Calculated properties

Q: What does r²SCAN give for D022 VPt3 (I4/mmm) (+2.4% biaxial strain in the (001) plane) (remark: doubtful)?
A: The E$_{strained}$ − E$_{unstrained}$ is 18.19 meV atom⁻¹ and the average in-plane stress (tensile positive) is 7.615 GPa.

Q: What does r2SCAN + spin-orbit coupling give for Zr$_2$Cr$_3$Si (Cmcm)?
A: The orbital moment μ$_L$ of Zr for spins parallel to the a axis is -0.008 Bohr magnetons.

Task: estimate the r2SCAN+rVV10 result for glassy As–Te (43 at.% As and 57 at.% Te) (remark: a learned potential made the glass).
Answer: volumetric mass density 5.391 g/cm³, Young's modulus E 19.927 GPa, average coordination number 2.480, bond length averaged over all bonds 2.650 Å and energy of formation ΔE$_f$ 0.118 eV atom⁻¹

Task: estimate the r2SCAN+rVV10 result for hexagonal SrTa$_4$O$_{11}$(11$\bar{2}$0) with a rhombohedral KPrO$_2$(0001) overlayer.
Answer: shortest film–substrate distance 1.84 Å

Q: What does r2SCAN+rVV10 give for Cs3CaIn3I8 (R-3m)?
A: The E$_{hull}$ is 75 meV atom⁻¹, the atomization energy per atom is 2.84 eV atom⁻¹, the ρ$_{calc}$ is 3.97 g/cm³ and the SOC-corrected formation energy is -1.218 eV atom⁻¹.

Q: What does optB86b-vdW give for LaPdGa2Si (Imm2)?
A: The volume is 19 Å³ per atom.

Q: What does GGA-PBEsol give for RhSnTe (P21/c)?
A: The volume is 22 Å³ per atom.

Q: What does r2SCAN+U give for the (111) facet of BaCaCrF$_7$ (P2/c) (outermost layer F (out of 3 F), subsurface 4 F, 2 F (out of 3 F) and CrF)?
A: The filled surface-state position with respect to the VB maximum is 1.62 eV, the E$_{CBM}$ − E$_{SS}$ (lowest unoccupied surface state) is 0.11 eV and the directionally averaged tensile surface stress is 0.4 N/m.

Q: What does r²SCAN give for HfZr$_2$NiCu$_2$Al$_3$ (Amm2)?
A: The unsigned quadrupole coupling constant (QCC) of Zr is 30.2 MHz, the position of the highest-frequency peak in the zirconium NQR spectrum is 8.52 MHz, the electric field gradient V$_{zz}$ at Ni is -3.20 ×10²¹ V/m², the Ni quadrupolar asymmetry parameter η$_Q$ is 0.07, the unsigned quadrupole coupling constant (QCC) of Ni is 12.5 MHz and the position of the highest-frequency peak in the nickel NQR spectrum is 6.27 MHz.

Q: What does r²SCAN give for MgCu$_8$ (I4/mmm)?
A: The width of the hyperbolic region is 0.00 eV and the mean interband ε″ (800–2500 nm) is 9.8.

Q: What does r²SCAN give for Sr2Zn4In3Ga (P-4m2)?
A: The ε″ (interband, 3 eV) is 16 and the ε″ (interband, 5 eV) is 4.0.

Q: What does r²SCAN give for Zn3Ga7 (C2/m)?
A: The Zn 3d partial density of states at the Fermi level per eV per Zn atom is 0.011, the Ga 4s partial density of states at the Fermi level per eV per Ga atom is 0.096 and the Ga 4p partial density of states at the Fermi level per eV per Ga atom is 0.32.

Q: What does r2SCAN+rVV10 give for C8H7IO3 (P-1)?
A: The E$_{hull}$ is 222 meV atom⁻¹, the atomization energy per atom is 4.95 eV atom⁻¹, the ρ$_{calc}$ is 2.18 g/cm³ and the SOC-corrected formation energy is -0.311 eV atom⁻¹.

Task: estimate the r2SCAN + spin-orbit coupling result for holes in C$_6$H$_{16}$O$_4$SSn (P$\bar{1}$) (remark: The holes are so heavy that they may hop rather than move in bands, which the calculation assumes).
Answer: Seebeck coefficient S at T = 600 K and doping concentration 1e+18 cm⁻³ 737 μV K⁻¹, Seebeck coefficient S at T = 600 K and doping concentration 1e+19 cm⁻³ 538 μV K⁻¹, Seebeck coefficient S at T = 600 K and doping concentration 1e+20 cm⁻³ 340 μV K⁻¹ and Seebeck coefficient S at T = 600 K and doping concentration 1e+21 cm⁻³ 145 μV K⁻¹

Q: What does r2SCAN+rVV10 give for CsDyS$_2$ (P6$_3$/mmc) (at 300 K)?
A: The lattice contribution to the thermal conductivity is 4.1 W/m-K, the isotopically pure lattice thermal conductivity is 4.1 W/m-K, the lattice thermal conductivity of a polycrystal with 100 nm grains is 2.8 W/m-K, the thermal diffusivity of the lattice is 3.0 mm²/s, the isochoric heat capacity per unit volume is 1.38 MJ/(m³ K) and the heat-capacity-weighted anharmonic linewidth-to-frequency ratio in percent is 1.6.

Q: What does r²SCAN give for NaMo3S3 (P63/m)?
A: The N(E$_F$) is 0.008 per eV per atom.

Q: What does r2SCAN+rVV10 with HSE06 band edges give for zinc-site lithium in ZnIn$_2$TeSe$_3$ (P1) (in the growth that favours it most) (remark: further charges may be stable)?
A: The defect formation energy ΔH$_D$,q (q = 0, E$_F$ = E$_V$) is 1.08 eV and the defect formation energy ΔH$_D$,q (q = -1, E$_F$ = E$_V$) is 1.28 eV.

Q: What does a dielectric-dependent hybrid + spin-orbit coupling give for the β-(Al$_x$Ga$_{1-x}$)$_2$O$_3$ (x = 0.375)–β-Ga$_2$O$_3$ heterointerface (substrate: β-Al$_{0.5}$In$_{0.25}$Ga$_{1.25}$O$_3$(001))?
A: The electron barrier from β-Al$_{0.75}$Ga$_{1.25}$O$_3$ into β-Ga$_2$O$_3$ is -0.619 eV, the theoretical band gap of β-Al$_{0.75}$Ga$_{1.25}$O$_3$ is 5.611 eV and the theoretical band gap of β-Ga$_2$O$_3$ is 4.972 eV.

Q: What does r²SCAN give for Ti$_7$Ni$_4$SiB$_{12}$ (Pmmm)?
A: The ρ$_{calc}$ is 5.42 g/cm³, the energy relative to competing phases is 69 meV atom⁻¹, the atomization energy per atom is 6.34 eV atom⁻¹ and the N(E$_F$) is 0.28 per eV per atom.

Task: estimate the evGW0@r2SCAN result for ScGa2AlN4 (Amm2) (-0.75% uniaxial strain along [100]).
Answer: theoretical direct band gap 4.247 eV

Q: What does RS-DDH+SOC give for MgIn$_2$S$_4$ (P$\bar{4}$2m) (on the lattice of MgIn2Se4)?
A: The theoretical E$_g$ is 2.8 eV.

Task: estimate the r²SCAN result for VPt$_4$Zn$_3$ (P4/mmm).
Answer: volume dependence of the magnetic moment, ∂ln m/∂ln V 1.86 and bulk modulus under hydrostatic loading 198 GPa

Q: What does r²SCAN give for Sr2BiCu3O6 (P4/mmm)?
A: The theoretical minimum direct energy gap is 0.57 eV and the theoretical band gap including spin-orbit coupling is 0.30 eV.

Q: What does GGA-PBEsol give for AgMnO2 (C2/m) (+2% biaxial strain in the (100) plane) (remark: not the ground state)?
A: The minimum optical phonon frequency ω$_{min}$ at the Γ point (imaginary modes negative) is 82.37 cm⁻¹.